Computed values

According to r²SCAN+rVV10, Ta₂SrKO₆ (P4/mmm) has a width of the transparency window above the lowest plasmon of 2.89 eV, a bandwidth of hyperbolic dispersion of 0.00 eV, a C* of 57, a lightness in CIE L*a*b* colour space of 24, an a* value of 57 and a CIE 1976 colour parameter b* of 0.00.
According to r²SCAN with independent particles and HSE06's gap, AgTiO(AsO4) (P21/c) has an independent-particle electronic dielectric constant of 4.14, a νd of 22.0, a spread in the absorption edge across light polarizations of 0.08 eV and an absorption coefficient at 589 nm of 0.00 per μm.
According to r²SCAN, MgNi2Be2 (I4/mmm) has a mass density of 4.62 g/cm^3, a cohesive energy Ec of 3.83 eV per atom and a DOS at the Fermi level of 0.185 per eV per atom.
At the GGA-PBEsol level, Ga₃NP₂ (I4̄m2) (+0.75% (001) biaxial strain) shows a lowest optical phonon frequency at Γ (imaginary shown as negative) of 89.98 1/cm, a lattice thermal conductivity at 300 K, averaged over x, y and z of 28.13 W/mK, a lattice contribution to the thermal conductivity normal to the c axis at 300 K of 30.56 W/mK and a directionally averaged lattice thermal conductivity at 300 K without isotope scattering of 28.97 W/mK.
At the r²SCAN+rVV10 level, LiNbO3-type TiMgO₃ shows a mass density of 3.95 g/cm^3, an energy above the convex hull of competing phases of 21 meV atom⁻¹ and a cohesive energy Ec of 6.33 eV per atom. In experiments on TiMgO3 (R-3), the density is 3.85 g/cm³.
At the r²SCAN level, TlSbS₂ (P2₁/c) shows a mass density of 5.93 g/cm^3, an energy above the convex hull of competing phases of 13 meV atom⁻¹ and a cohesive energy Ec of 3.04 eV per atom. In the lab, TlSbS2 (weissbergite, P-1) shows a density of 5.79 g/cm³.
According to r²SCAN+rVV10, NbNaN₂ (R3̄m) has a mass density of 5.06 g/cm^3 and a cohesive energy Ec of 5.41 eV per atom.
According to PET-OMat-S (machine-learned potential), WZrC (P3m1) has a cell volume per atom of 14.5 Å3/atom.
According to GGA-PBEsol, YZnGa (P-6m2) has a lowest principal resistivity ρ_min at 300 K (phonon scattering only) of 15.05 μΩ·cm, a resistivity anisotropy ρ_max/ρ_min of 3.96, a ρph(77 K) from Ziman's resistivity formula of 3.23 μΩ·cm, a temperature coefficient of the phonon-limited resistivity at 300 K of 0.36 % per K, a Drude transport lifetime τtr at T = 300 K of 38.0 fs and a plasma frequency (PBEsol) of 2.54 eV.
At the r²SCAN+rVV10 level, VMgCsO₄ (R3) shows an E_form of -2.70 eV per atom.
At the GGA-PBEsol level, AlCu3 (P-6m2) shows a ρ(300 K) of 4.2 μΩ·cm.
According to GGA-PBE, Na2IrSi3 (P63/mmc) has a cell volume per atom of 16.1 Å3/atom.
According to GGA-PBE, Co₁₁La₃Si₄ (P6̄2m) has a net spin moment of 0.39 Bohr magnetons per atom.
At the r²SCAN level, Co₂NbLi (Fm3̄m) (spin-unpolarized) shows a cell volume per atom of 12.2 Å3/atom.
According to PBEsol+DMFT at 600 K with a fixed double counting, V₃SbH (Ama2) has a relative DMFT spectral weight of the magnetic ions at the poorer gap edge (taken as 0 for no gap or a gap set by a wide band) of 0.0 %.
According to r²SCAN+rVV10, MnRbSe₂ (I4̄m2) has a largest atomic magnetic moment of 3.91 μ_B, a magnetic polarization J of 0.42 T, an absolute spin polarisation at the Fermi level of 100 % and an energy of the lowest non-ferromagnetic order relative to the ferromagnetic state of 24 meV per magnetic atom.
According to GGA-PBEsol, Al₂GaAs₂Sb (I4̄m2) has a cell volume per atom of 24.9 Å3/atom.
At the r²SCAN level, a (1 1 3) slab of Pt₂SmSi₂ (P4/nmm) shows a surface energy σ of 1.48 J/m^2.
According to phonons alone in PBEsol, at 300 K, Pd₄RhScH₄ (Cmmm) has a 300 K mean free path of conduction electrons of 7.3 nm.
According to GGA-PBEsol, δ′-NbN (P6₃/mmc) (-1.2% (0001) biaxial strain) has a ρλ perpendicular to the c-axis of 25.26 10⁻¹⁶ Ω m², a product of resistivity and electron mean free path along the c direction of 17.44 10⁻¹⁶ Ω m², a strain energy of 7.182 meV atom⁻¹ and an average in-plane stress (σxx + σyy)/2 (tensile > 0) of -9.405 GPa.
At the r²SCAN+rVV10 level, NiAs-type MnSe shows a largest atomic magnetic moment of 4.30 μ_B, a magnetic polarization J of 0.00 T and an energy of the lowest non-ferromagnetic order relative to the ferromagnetic state of -192 meV per magnetic atom.
At the r²SCAN level, Mg₃SmLi₄ (Cmcm) shows a mass density of 2.27 g/cm^3, an energy above the convex hull of competing phases of 70 meV atom⁻¹ and a DOS at the Fermi level of 0.59 per eV per atom.
At the GGA-PBEsol level, HfB₂ (P6/mmm) (constrained to the TiB₂ lattice) shows a ⟨dNN⟩ of 1.948 angstrom and an average distance from the Hf site to its 12 nearest neighbors of 2.360 angstrom.
At the HSE06@PBE level, Na2HgO2 (I4/mmm) (-3% biaxial strain in the (001) plane) shows a calculated smallest direct gap of 3.087 eV.